Computed values

formula & space group & method & calculated band gap E$_{g}$ [eV] \\
\hline
RhLaNaH$_{5}$ & P4/nmm & hybrid DFT (HSE06) & 0.7 \\